Calculated properties

| Crystal | Symmetry | System | Theory | κ_lat [W/m·K] | Lattice thermal conductivity without isotope scattering [W/m·K] | Phonon thermal conductivity κ_ph in grains of size 100 nm [W/m·K] | Lattice contribution to the thermal diffusivity [mm²/s] | C_V [MJ/(m³ K)] | Mode-heat-capacity-weighted average anharmonic linewidth as a percentage of frequency |
|---|---|---|---|---|---|---|---|---|---|
| BaCu(CO3)F2 | P63/m, no. 176 | at 300 K | DFT-r2SCAN | 2.0 | 2.0 | 1.6 | 0.81 | 2.46 | 4.2 |